Calculated properties

## BaIn2O4 [P2_1/c]
HSE results
magnetic moment: 0.00 μB/formula unit

## ScRh3H5 [P-42m]
r²SCAN results
net moment per formula unit: 0.00 μB